According to hybrid DFT (HSE06), trigonal Li3YAs2 (P-3m1, No. 164) has a calculated smallest direct gap of 1.780 eV, a hole eff. mass (directional harmonic avg.) of 0.270 mₑ, a modulus of rigidity (Hill average) of 49.62 GPa, an E_VRH of 116.2 GPa, a single-crystal elastic constant C11 of 133.5 GPa and a single-crystal elastic constant C12 of 25.68 GPa.
At the HSE06 + SOC level, the Zn0.4375Mg0.5625S0.0625Se0.9375/GaAs heterojunction (substrate: GaAs(110)) (remark: this method failed a lab check: barrier for electrons) shows a CBM of GaAs relative to Zn0.4375Mg0.5625S0.0625Se0.9375 of -0.227 eV.
At the r²SCAN+U level, rhombohedral FeVF6 (R-3, No. 148) shows a stiffness matrix element C15 of 0.1 GPa.
At the r²SCAN+rVV10 with HSE06 band edges level, arsenic incorporated on the sulfur sublattice in rhombohedral InS (R3m, No. 160) (3a site at x = 0, y = 0, z = 0.5, growth conditions giving the lowest defect formation energy) shows an E_form at the VBM (q = 0) of 1.48 eV and an E_form at the VBM (q = -1) of 1.79 eV.
According to r²SCAN+rVV10, non-crystalline Al–La–Y–O (25.6 at.% Al, 7.2 at.% La, 7.2 at.% Y and 60 at.% O) (remark: a learned potential made the glass) has a harmonic cV at 100 K of 0.200 J/g·K, a harmonic cV at 150 K of 0.313 J/g·K, a harmonic cV at 200 K of 0.407 J/g·K, a harmonic cV at 250 K of 0.480 J/g·K, a harmonic cV at 300 K of 0.537 J/g·K and a harmonic cV at 400 K of 0.612 J/g·K.
According to HISS, cubic IrCo7 (Fm-3m, No. 225) has a cell volume per atom of 12.4 Å^3/atom.
According to r²SCAN + SOC, n-type conduction in hexagonal SrAgBi (P63/mmc, No. 194) (remark: The undoped crystal's own electrons and holes change the coefficient by 10 μV/K or more up to 10²⁰ per cm³ at 300 K, up to 10²⁰ at 600 K and up to 10²⁰ at 900 K, and the second set's often at heavier doping and lower temperature too. Those values hang on the overlap, and on giving electrons and holes the same relaxation time. r2SCAN can close a real gap) has a Seebeck coefficient at 600 K and a carrier concentration of 1e+18 cm⁻³ of -73 uV/K, a Seebeck coefficient at 600 K and a carrier concentration of 1e+19 cm⁻³ of -85 uV/K, a Seebeck coefficient at 600 K and a carrier concentration of 1e+20 cm⁻³ of -135 uV/K and a Seebeck coefficient at 600 K and a carrier concentration of 1e+21 cm⁻³ of -58 uV/K.
According to DFT (r2SCAN), orthorhombic Sr2GaSi3 (Fmmm, No. 69) has a spectral width of the hyperbolic regime of 0.00 eV and a mean imaginary dielectric constant ε₂ due to interband transitions at wavelengths of 800 to 2500 nm of 23.
At the optB88-vdW level, SnPtS2Te2 (P2/m) shows a minimum optical phonon frequency ω_min at the Γ point (imaginary modes negative) of 71.52 cm-1.
According to r²SCAN+rVV10, rhombohedral Cs4Rb3KBr8 (R-3m, No. 166) has a hull distance of 28 meV/atom, an E_coh of 3.14 eV per atom and a volumetric mass density of 3.56 g/cm³.
At the DFT (r2SCAN) level, hexagonal Cu3Ag (P63/mmc, No. 194) shows a worst-axis resistivity scaling figure of merit ρ0 × λ of 8.12 ×10⁻¹⁶ Ω m².
According to r²SCAN+rVV10 shifted to the HSE06 gap, monoclinic Rb2YNpSe4 (P2/m, No. 10) has a refractive index extrapolated to infinite wavelength of 2.31, an ε_inf of 5.34, a 589 nm refractive index of 2.57, a Δn(λ → ∞) of 0.269, an optical birefringence at 589 nm of 0.469 and a photon energy at which the direct absorption coefficient reaches 1 μm⁻¹ of 1.63 eV.
According to HSE06 + SOC, n-type conduction in monoclinic AlCl3 (C2/m, No. 12) has a Seebeck coefficient at 300 K and a carrier concentration of 1e+18 cm⁻³ of -561 uV/K, a Seebeck coefficient at 300 K and a carrier concentration of 1e+19 cm⁻³ of -364 uV/K, a Seebeck coefficient at 300 K and a carrier concentration of 1e+20 cm⁻³ of -182 uV/K and a Seebeck coefficient at 300 K and a carrier concentration of 1e+21 cm⁻³ of -66 uV/K.
At the DFT (r2SCAN) level, tetragonal Zr2Ni9Sb (P4/mmm, No. 123) shows a R at λ = 450 nm of 56 %, a R at λ = 550 nm of 57 %, a R at λ = 633 nm of 62 % and a R at λ = 650 nm of 62 %.
According to r²SCAN+rVV10, rhombohedral Na3Au3Bi2 (R-3m, No. 166) (remark: with spin-orbit coupling) has a decomposition energy (negative if stable) of 39 meV/atom.
According to r²SCAN with HSE06 band edges, the RuSb–Ge(110) interface (remark: this method failed its lab check) has an Ec − EF at the interface of 0.55 eV and an EF − Ev at the interface of 0.10 eV.
At the DFT (r2SCAN) level, triclinic Zn7(SO4)2(OH)10 (P-1, No. 2) shows an electric field gradient Vzz at S of -2.76 ×10²¹ V/m², a quadrupole asymmetry parameter for sulfur of 0.63, a magnitude of the S quadrupole coupling constant of 4.63 MHz and a highest nuclear quadrupole resonance frequency of sulfur of 2.46 MHz.
At the DFT (r2SCAN) level, tetragonal Ti5Mn4Fe (P4/mmm, No. 123) shows a stiffness matrix element C11 of 173 GPa, a stiffness matrix element C12 of 18.4 GPa, a stiffness matrix element C13 of 20.7 GPa, a stiffness matrix element C33 of 143 GPa, a stiffness matrix element C44 of 58.2 GPa and a stiffness matrix element C66 of 56.3 GPa.
According to DFT (r2SCAN), orthorhombic LaMg6Ag6 (Immm, No. 71) has a calculated E_gap of 0.00 eV.
According to DFT (r2SCAN), trigonal TiTaN (P3m1, No. 156) has an average volume of titanium atoms by Bader partitioning of 9.9 Å^3, an average volume of tantalum atoms by Bader partitioning of 17.9 Å^3 and an average volume of nitrogen atoms by Bader partitioning of 10.6 Å^3.
At the DFT (r2SCAN) level, cubic ScMg2Pt (F-43m, No. 216) shows an Im ε_inter at ħω = 3 eV of 14 and an Im ε_inter at ħω = 5 eV of 14.
At the r²SCAN+rVV10 level, monoclinic Na4EuSi2Po6 (C2, No. 5) shows a Eu local moment of 6.92 Bohr magnetons.
According to SevenNet-0 (machine-learned potential), elpasolite Cs2NaYbF6 has a polycrystalline longitudinal sound velocity of 3.240 km s⁻¹, a polycrystalline shear wave velocity of 1.739 km s⁻¹ and an elastic-constant Debye temperature TD of 215.7 K.
At the DFT-PBEsol level, tetragonal PdAl2Se4 (I-42m, No. 121) shows a bulk elastic modulus of 40 GPa.
According to DFT (r2SCAN), Y3Ru3Ge2Si (P-62m) has an average volume of yttrium atoms by Bader partitioning of 14.0 Å^3, an average volume of ruthenium atoms by Bader partitioning of 20.9 Å^3, an average volume of germanium atoms by Bader partitioning of 22.3 Å^3 and an average volume of silicon atoms by Bader partitioning of 12.9 Å^3.
At the DFT (r2SCAN) level, orthorhombic AgCuZrSe3 (Cmcm, No. 63) shows an electron DOS mass mde of 0.70 mₑ, a Nc at 300 K of 1.5e+19 cm⁻³, a CB1–CB2 separation of 0.00 eV, an effective hole mass of 0.50 mₑ, a density of states effective mass of holes of 1.4 mₑ and a hole effective density of states (Nv) at 300 K of 4.1e+19 cm⁻³.
According to r²SCAN and r²SCAN+rVV10, monoclinic Sr3AsP (P21/c, No. 14) has an ε_inf of 7.43, an ionic permittivity of 8.35, an index of refraction (n) of 2.73, an optical birefringence of 0.028, a below-gap reflectance of 0.215 and an optical polarizability of 25.6 Å³ per formula unit.
According to r²SCAN+U, rhombohedral Ni2ScRuO6 (R3, No. 146) has a formation energy per atom of -1.88 eV per atom.
According to DFT (r2SCAN), trigonal BaPdIrO6 (P312, No. 149) has a phonon free energy Fph(50 K) of 66 meV/atom, a phonon free energy Fph(100 K) of 63 meV/atom, a phonon free energy Fph(200 K) of 53 meV/atom, a phonon free energy Fph(298 K) of 34 meV/atom, a phonon free energy Fph(600 K) of -57 meV/atom and a phonon free energy Fph(1000 K) of -234 meV/atom.
At the r²SCAN+rVV10 level, InP(110) with a ZnSnAs2(110) overlayer (remark: not checked against measurements) shows a VBM of ZnSnAs2 relative to InP of 0.49 eV and a CBM of ZnSnAs2 relative to InP of -0.29 eV.
At the DFT (r2SCAN) level, cubic Sr4Bi6O19 (I23, No. 197) (remark: signs depend on the cell's orientation) shows a SHG tensor component d14 of 0.31 pm/V.
At the DFT (LDA) level, triclinic Co2Ni3Pt5Cu6 (P1, No. 1) shows a magnetic moment per atom of 0.32 μB per atom.